Computed values

With r2SCAN, we obtain for Fe2K3NaO8 (space group P-3m1, trigonal) a unit cell volume of 215.7 Å³ and a number of formula units Z of 1.
With r2SCAN, we obtain for HfLaPd2 (space group P4/mmm, tetragonal) a unit cell volume (Z = 1) of 84.72 Å³.
Calculations on Cs2CdPb (space group Cmcm) with optB88-vdW yield a unit-cell volume (Z = 4) of 735.1 Å³.
With PET-OMat-S+D3(BJ) (machine-learned potential), we obtain for In2Mg2S3Te2 (space group P-3m1, trigonal) a unit cell volume (Z = 1) of 230.7 Å³.
Calculations on S-Al2CuMg with r2SCAN yield a conventional cell volume of 260.0 Å³ and a number of atoms in the cell of 16.
Calculations on SrTa2O6 (space group C2/m) with HSE06 yield a unit cell volume (18 atoms) of 265.3 Å³ and a volume per atom of 14.74 Å³.
Calculations on Cl8NaNpTl2 (space group P2/m, monoclinic) with r2SCAN+rVV10 yield a conventional cell volume of 367.7 Å³ and a number of atoms in the cell of 12.
Calculations on FeInLa3 (space group Pm-3m, cubic) with r2SCAN yield a unit cell volume (5 atoms) of 145.1 Å³.